DFT results

tetragonal Ba5Sb2O2 in No. 123
functional: r2SCAN+rVV10
entropy of lattice vibrations at 50 K: 81.9 J/(mol K)
entropy of lattice vibrations at 100 K: 184.5 J/(mol K)
entropy of lattice vibrations at 200 K: 317.7 J/(mol K)
entropy of lattice vibrations at 298 K: 402.3 J/(mol K)
entropy of lattice vibrations at 600 K: 556.2 J/(mol K)
entropy of lattice vibrations at 1000 K: 670.5 J/(mol K)